Simulation summary

compound  space group  system  method  remark  result  experimental value
cubic MoReBe<sub>4</sub>  F-43m  -  PBEsol with the coupling to phonons  -  electronic specific heat coefficient γ 2.76 mJ/(mol K²)  -
SnS grown at 300 °C with anion share 1, incorporating 30% SnSe and 10^18.4 sodium atoms per cm³  -  -  HSE (33% exact exchange) defect energies in mass action  in holes, at the solubility limit  doping limit in cm⁻³ (log10) 18.94  -
SrNiP  P-6m2  -  PBEsol with the coupling to phonons  -  electronic specific heat coefficient γ 4.96 mJ/(mol K²)  -
LiMnSb  P4222  -  DFT (r2SCAN)  -  magnetic moment 0.00 μB/atom  -
La2ReO5  I4/m  -  DFT (r2SCAN)  -  four-phonon (4ph) share of scattering among the phonons responsible for heat transport at 300 K from the Peierls–Boltzmann equation in r2SCAN 4 %  -
tetragonal Tc<sub>2</sub>RuSi<sub>2</sub>  I4/mmm  -  isotropic Eliashberg theory in r²SCAN  -  isotropic Eliashberg T<sub>c</sub> 3.1 K  -
NaCl-type silver chloride  -  under 2 GPa pressure  DFT (PBEsol)  -  calculated band gap 0.72 eV  AgCl (Fm-3m) at ambient pressure: band gap = 3.29 eV (indirect)
tetragonal Pt<sub>2</sub>NiGa  I4/mmm  -  DFT (r2SCAN)  -  density ρ 15.60 g/cm^3; E<sub>compound</sub> − E<sub>competing</sub> phases -12 meV/atom; cohesive energy (E<sub>coh</sub>) 5.17 eV/atom; Fermi-level density of states 0.49 per eV per atom  -